[r²SCAN] Cu5Ag4 (I4/mmm): density ρ = 9.84 g cm⁻³, decomposition energy (negative if stable) = 47 meV atom⁻¹, E_coh = 3.39 eV atom⁻¹, electronic DOS g(EF) = 0.29 per eV per atom
[r²SCAN+rVV10] non-crystalline (Al2O3)0.818(SiO2)0.182 (remark: a learned potential made the glass): density ρ = 3.129 g cm⁻³, E = 161.240 GPa, avg. CN of cations = 4.533, mean bond length = 1.796 angstrom, ΔE_form = -3.189 eV atom⁻¹
[r²SCAN+rVV10] F2GaO8S2Tl (P2_1/c, No. 14): density ρ = 4.73 g cm⁻³, decomposition energy (negative if stable) = 4 meV atom⁻¹, E_coh = 4.25 eV atom⁻¹
[r²SCAN] CoFe4Pd3 (Im-3m, No. 229): density ρ = 9.28 g cm⁻³, decomposition energy (negative if stable) = 158 meV atom⁻¹, E_coh = 4.46 eV atom⁻¹, electronic DOS g(EF) = 0.96 per eV per atom
[r²SCAN] GeO5SnZn (Pnnm, No. 58): density ρ = 5.09 g cm⁻³, decomposition energy (negative if stable) = 99 meV atom⁻¹, E_coh = 4.56 eV atom⁻¹
[r²SCAN+rVV10] PbSnTe3Yb (P3m1, No. 156): density ρ = 7.51 g cm⁻³, E_coh = 3.56 eV atom⁻¹
[PBEsol] Sb2Sc (P4/nmm, No. 129): density ρ = 6.642 g cm⁻³, average nearest-neighbor distance ⟨dNN⟩ = 2.980 angstrom, length of lattice vector a = 4.079 angstrom, unit cell dimension c = 8.668 angstrom, average Sc-site bond length (9 nearest neighbors) = 3.065 angstrom
[PBEsol] CrPd2PtNi4 (P4/mmm) (remark: not the ground state): density ρ = 11.78 g cm⁻³, average nearest-neighbor distance ⟨dNN⟩ = 2.551 angstrom, length of lattice vector a = 3.709 angstrom, unit cell dimension c = 7.118 angstrom, average Cr-site bond length (12 nearest neighbors) = 2.562 angstrom